At the PBE hop and exchange barriers with kinetic Monte Carlo level, Au grown on −2%-strained Pd(100) at 260 K and a deposition rate of 0.003 ML/s shows a fraction of atoms that exchange places with seed atoms of 0.0 %.